Computed values

Crystal & Symmetry & System & Theory & Remark & Result & measured \\
\hline
CdZnSeS & R3m & (11-20) surface, ending in CdZnSeS over CdZnSeS, from the bulk band edges & r²SCAN & - & surface electron affinity 4.50 eV & - \\
Fe$_3$MoTi$_4$ & No. 123 & - & r²SCAN & - & formation energy -0.15 eV per atom & - \\
In$_2$AuNi$_2$ & No. 156 & - & PET-OMat-S (machine-learned potential) & - & bulk modulus 105 GPa & - \\
Ta$_3$CrBa$_4$O$_{12}$ & No. 229 & - & r2SCAN+U & - & magnetisation 0.043 T; spin polarisation at Fermi level -94 % & - \\
Pa$_3$PtCs$_2$O$_{12}$ & No. 166 & - & r²SCAN & - & electron density of states mass 6.7 m_e; effective density of conduction states at 300 K 4.4e+20 per cm³; distance to the next conduction band of its spin 0.03 eV; hole mass 4.9 m_e; hole density of states mass 3.8 m_e; effective density of valence states at 300 K 1.9e+20 per cm³ & - \\
Sn$_3$AgPd$_4$La$_2$ & No. 115 & - & r²SCAN & - & nearest neighbours (Pd–Sn) 2.58 Å; nearest neighbours (Pd–Ag) 2.68 Å; nearest neighbours (La–Pd) 3.49 Å & - \\
TaIn$_3$Se$_4$ & No. 217 & - & r2SCAN+rVV10 & - & shear modulus 8 GPa; Young's modulus 22 GPa & - \\
ZrY$_3$K$_3$Te$_8$ & No. 166 & - & r2SCAN+rVV10 & - & field gradient Vzz (Zr) -0.83 ×10²¹ V/m²; field gradient's asymmetry (Zr) 0.00; quadrupole coupling size (Zr) 3.55 MHz; highest NQR line (Zr) 1.06 MHz & - \\
GaFe$_4$Ti$_3$ & No. 123 & under biaxial strain of +1.5% in the (001) plane & PBEsol & doubtful & density of states within about 0.2 eV of the Fermi level 0.626 states/eV per atom & - \\
P63/mmc Ru(10-11) on Pm-3m LaSn3(110) & - & - & r2SCAN+rVV10 & - & work of separation 3.14 J/m²; shortest distance across 2.60 Å; contact potential 0.72 eV & - \\
K$_{10}$O$_3$I$_4$ & No. 139 & - & r2SCAN+rVV10 shifted to the HSE06 gap & - & refractive index at 589 nm (across c) 1.77; refractive index at 589 nm (along c) 1.78 & - \\
C$_8$H$_9$NO$_5$S & No. 2 & - & r2SCAN+rVV10 & - & electrons per atom (filled shells, C 2p) 2.5; band centre from the valence band top (filled shells, C 2p) -5.52 eV; electrons per atom (filled shells, H 1s) 0.5; band centre from the valence band top (filled shells, H 1s) -6.55 eV; electrons per atom (filled shells, O 2p) 4.7; band centre from the valence band top (filled shells, O 2p) -4.22 eV & - \\
amorphous La56Hf44 oxynitride with 13% N & - & - & r2SCAN+rVV10 & a learned potential made the glass & Cahill-Pohl minimum thermal conductivity at 300 K 0.73 W/(m K); Cahill-Pohl minimum thermal conductivity at high temperature 0.79 W/(m K); longitudinal speed of sound 4.37 km/s; transverse speed of sound 2.20 km/s & - \\
Ta6Ni16Si7 & Fm-3m & - & r²SCAN & - & mean linear thermal expansion (1000 K) 9.2 ppm/K; mean linear thermal expansion (1300 K) 9.3 ppm/K & - \\
CuBa$_2$O$_2$Br & No. 166 & - & r²SCAN & - & density 4.77 g/cm³; energy above competing phases -33 meV/atom; cohesive energy 4.75 eV/atom & - \\
LaGa$_{0.5}$Sc$_{0.5}$O$_3$/KTa$_{0.75}$Nb$_{0.25}$O$_3$ on a (001) SrTiO$_3$ substrate & - & - & a dielectric-dependent hybrid+SOC & this method failed a lab check: barrier for electrons & electron barrier from the first layer into the second -3.301 eV & - \\
CdCaI$_4$ & No. 12 & point defect $\mathrm{Br_{I}}$ (next to 1 Ca and 2 Cd), 1 out of 24 & r2SCAN+D3(BJ) & - & lattice constant a 15.89 Å; lattice constant b 4.348 Å; lattice constant c 7.535 Å; mean distance from the doped site to its 3 nearest neighbours 2.885 Å; change in volume per atom -0.581 % & - \\
Sc$_4$Ge$_7$Cl & No. 63 & - & PBEsol & - & net magnetic moment 0.00 μB per atom & - \\
rhombohedral ZnTiO$_3$(0001)/rhombohedral KNdTe$_2$(0001) heterostructure, fit 2 & - & - & r2SCAN+rVV10 with HSE06 band edges & 4f levels left out & valence offset (film less substrate) -3.50 eV; conduction offset (film less substrate) -0.325 eV & - \\
PdLaLiGe$_2$ & No. 119 & - & r²SCAN & - & permittivity at 633 nm (ε1) 0.85; permittivity at 633 nm (ε2) 13 & - \\
C$_6$H$_4$Cl$_2$N$_2$NiS & No. 51 & - & HSE06 & - & computed layer band gap 2.31 eV & - \\
Mn$_2$WB$_4$ & No. 71 & - & PBEsol & - & resistivity at 300 K 12.0 μΩ cm & - \\
BiYO & No. 129 & - & r2SCAN+rVV10 & - & density 7.99 g/cm³; energy above competing phases 41 meV/atom; cohesive energy 5.70 eV/atom; states at Fermi level 0.19 per eV per atom & - \\
C8H20N6O4S2 & P-1 & - & r2SCAN+rVV10 & - & mean Bader basin volume (C) 7.8 Å³; mean Bader basin volume (H) 3.6 Å³; mean Bader basin volume (O) 15.9 Å³; mean Bader basin volume (N) 15.5 Å³; mean Bader basin volume (S) 30.2 Å³ & - \\
Fe3Si & Fm-3m & - & revPBE+D3 & - & formation energy -0.43 eV per atom & formation enthalpy = -93.8 kJ/mol (298 K) \\
CoInF6 & P-1 & - & r2SCAN+U and HSE06 & - & electronic permittivity 2.48; ionic permittivity 4.56; refractive index 1.57; birefringence 0.037; reflectance below the gap 0.050; electronic polarisability 8.23 Å³ per formula unit & - \\
Pt$_7$ScCa$_2$Ge$_3$ & No. 119 & - & r²SCAN & - & electrons per atom (filled shells, Sc 3d) 1.8; band centre from the Fermi level (filled shells, Sc 3d) -3.13 eV; electrons per atom (filled shells, Pt 5d) 9.1; band centre from the Fermi level (filled shells, Pt 5d) -3.58 eV; electrons per atom (filled shells, Ge 4s) 1.5; band centre from the Fermi level (filled shells, Ge 4s) -9.42 eV & - \\
Rb2AgF3 & Immm & - & PET-MAD-S 1.6 (machine-learned potential) & without LO-TO splitting & highest zone-center phonon frequency 245 cm⁻¹ & - \\
ZrSeHI & R3m & sheet, 2 layers & rev-vdW-DF2 & doubtful & surface ionization energy 3.18 eV & - \\
Sn$_2$Li$_2$CaSr & No. 164 & - & PBEsol & - & formation energy -0.56 eV per atom & - \\
TaMoN & P4/nmm & - & r²SCAN & - & formation energy -0.89 eV per atom & - \\
Lu$_2$RuTiO$_7$ & No. 227 & random mixed crystal & HSE06 & - & computed band gap 2.03 eV & - \\